Calculated properties

formula; symmetry; case; theory; remark; result
NbVO5; Pnma; -; r2SCAN meta-GGA; -; ΔHf -2.72 eV per atom
CaYCu4; F-43m; -; HSE06 hybrid DFT; -; volume per atom 17.8 A^3/atom
Nb(110)–β-gallia-structured Al2O3(100) interface; -; -; r2SCAN+rVV10; -; interfacial spacing d 2.45 Å
KAg2YBr6; R3; -; HSE06 hybrid DFT; -; calculated bandgap 3.42 eV
HfZrO4; Pc; La-on-Hf substitution complexed with a W-on-Hf substitution, an ordered alloy; r2SCAN meta-GGA; some electrons of La_Hf–W_Hf(-4) may be the host's own; (4-/2-) thermodynamic transition level above the valence band edge 4.12 eV
SrCuScS3; Cmcm; Sc-on-Cu antisite defect; r2SCAN with HSE06 band edges; further charges may be stable; "no. of unpaired electrons for defect charge +2 0.00; no. of unpaired electrons for defect charge +1 1"
VPt8Zn2; C2/m; -; r2SCAN meta-GGA; -; "orbital-resolved DOS at EF for V 3d (eV⁻¹ per V atom) 1.36; orbital-resolved DOS at EF for Pt 5d (eV⁻¹ per Pt atom) 0.85; orbital-resolved DOS at EF for Zn 3d (eV⁻¹ per Zn atom) 0.013"
NaSrRhF6; P312; neutral F vacancy, 27-atom cell; vdW-DF-C09; -; "calculated largest energy gap near the Fermi level 0.952 eV; calculated ε(lowest unoccupied) − ε(highest occupied) 0.952 eV"
CaAuGa6; P4/mmm; Li-on-Au substitution, 1 in 4; HSE06 hybrid DFT; -; substitution energy 0.66 eV
Sc6ZnAs2; P-62m; -; r2SCAN meta-GGA; -; density of states at the Fermi level 0.44 per eV per atom
ScCo2RuB; P4/mmm; -; r2SCAN meta-GGA; -; "mean Bader charge on scandium atoms 1.60 e; mean Bader charge on cobalt atoms -0.20 e; mean Bader charge on ruthenium atoms -0.70 e; mean Bader charge on boron atoms -0.50 e"
Co2Sn3; P6_3/mmc; -; r2SCAN meta-GGA; -; "second-order elastic constant C11 148 GPa; second-order elastic constant C12 65.7 GPa; second-order elastic constant C13 62.4 GPa; second-order elastic constant C33 174 GPa; second-order elastic constant C44 66.8 GPa"
CeHf7O16; P1; at 300 K; r2SCAN meta-GGA; -; "50% quantile of the κL-weighted phonon frequency distribution 53 cm⁻¹; 90% quantile of the κL-weighted phonon frequency distribution 158 cm⁻¹"
La2Cu4AgGe3; P-4m2; -; r2SCAN meta-GGA; -; bulk resistivity times mean free path along the axis where the product is largest 27.9 ×10⁻¹⁶ Ω m²
SrSe3; P2_1; -; r2SCAN+rVV10 shifted to the HSE06 gap; -; "refractive index along a* (λ = 589 nm) 3.38; real part of the refractive index for E ∥ b at 589 nm 4.72; index of refraction along c at a wavelength of 589 nm 5.78"
Zn2CoO4; P4_122; at 600 K; r2SCAN+U; -; "lattice thermal conductivity (kL) 5.8 W/m·K; κL (isotopically pure) 5.9 W/m·K; lattice contribution to the thermal conductivity with 100 nm grains 3.6 W/m·K; phonon thermal diffusivity 1.5 mm²/s; volumetric heat capacity at constant volume 3.81 MJ/(m³ K); Cv-weighted anharmonic phonon linewidth as % of frequency 3.7"